Calculated properties

At the DFT-r2SCAN level, MgBe2Zn2S5 in R3m (-3% biaxial strain in the (10-10) plane) shows a volume per atom of 17.4 Å³/atom.

According to DFT-r2SCAN, hexagonal Sn3CuNb5 in P63/mcm, No. 193 has a calculated bandgap energy of 0.00 eV.

According to r2SCAN+U, monoclinic UIn3Br2Cl6 in C2/m, No. 12 has an enthalpy of formation of -1.39 eV atom⁻¹.

At the DFT-r2SCAN level, tetragonal Ga4ZnCu3Ca2 in P-4m2, No. 115 shows an incompressibility of 77 GPa.

According to HSE06 + SOC, CaSn5Te6 in C2/m has a Seebeck coefficient at zero doping and 300 K with 1/τ(E) ∝ DOS(E) of 188 μV K⁻¹, a Seebeck coefficient at zero doping and 600 K with 1/τ(E) ∝ DOS(E) of 153 μV K⁻¹ and a Seebeck coefficient at zero doping and 900 K with 1/τ(E) ∝ DOS(E) of 107 μV K⁻¹.

According to r2SCAN+U, Ni4TaNb3Sb4O24 in P1 has an enthalpy of formation of -2.10 eV atom⁻¹.

At the r2SCAN+U level, tetragonal SnCrMnO6 in P42nm, No. 102 shows a distance to the convex hull of 67 meV atom⁻¹, a D_calc of 5.79 g/cm³ and a formation energy E_f calculated with spin–orbit coupling (SOC) of -1.895 eV atom⁻¹.

At the BEEF-vdW level, a sheet of PtNb2Te6 in C2/m (2 layers) shows a work function Φ of 4.86 eV.